DFT results

Task: estimate the rev-vdW-DF2 result for MgSnO2 (P4mm).
Answer: cell volume 71.82 Å³ and number of atoms in the cell 4

Task: estimate the HSE06 result for Ba4ZnCd (Cmmm).
Answer: cell volume 559.0 Å³ and number of atoms in the cell 12

Task: estimate the revPBE result for L12 Pd3Fe.
Answer: cell volume (Z = 1) 60.25 Å³

Q: What does r2SCAN+rVV10 give for MgBe2N2 (P-3m1)?
A: The cell volume (Z = 1) is 37.70 Å³ and the volume per atom is 7.540 Å³.

Q: What does SevenNet-0 (machine-learned potential) give for tetragonal SnSi3 (P-4m2)?
A: The cell volume is 93.08 Å³, the number of atoms in the cell is 4 and the volume per atom is 23.27 Å³.

Q: What does SevenNet-l3i5 (machine-learned potential) give for monoclinic Hg4Zn2SeTe5 (Cm)?
A: The cell volume is 799.8 Å³ and the number of atoms in the cell is 24.

Q: What does PBE give for monoclinic Cu2PbO2 (C2/c)?
A: The cell volume (Z = 4) is 315.6 Å³.

Task: estimate the AM05 result for hexagonal CaLa3 (P-6m2).
Answer: cell volume (Z = 1) 146.0 Å³

Q: What does PBEsol give for monoclinic Li2TiO3 (lithium metatitanate) (C2/c)?
A: The cell volume is 204.8 Å³, the number of atoms in the cell is 24 and the volume per atom is 8.533 Å³.

Q: What does r²SCAN give for MnRu4Ge3 (I4/mmm)?
A: The cell volume is 216.0 Å³, the number of formula units Z is 2 and the volume per atom is 13.50 Å³.

Q: What does r²SCAN give for rhombohedral ScCuOS (R-3m)?
A: The cell volume (hexagonal axes, 24 atoms) is 326.5 Å³ and the volume per atom is 13.60 Å³.

Task: estimate the PET-MAD-S 1.6 (machine-learned potential) result for triclinic Zn2Si2PSb2As (P1).
Answer: cell volume 189.2 Å³ and number of formula units Z 1

Q: What does PET-OMat-S (machine-learned potential) give for orthorhombic YScAl2N4 (Pmmm)?
A: The cell volume (8 atoms) is 89.52 Å³.

Task: estimate the r²SCAN result for orthorhombic V3AsN (Cmcm).
Answer: cell volume (20 atoms) 242.6 Å³ and volume per atom 12.13 Å³

Q: What does SevenNet-0 (machine-learned potential) give for rhombohedral Ti2IrAl3 (R-3m)?
A: The cell volume (hexagonal axes) is 281.3 Å³, the number of atoms in the cell is 18 and the volume per atom is 15.63 Å³.

Task: estimate the HSE06 result for BaPbSnO4 (Cmcm).
Answer: cell volume (Z = 4) 439.6 Å³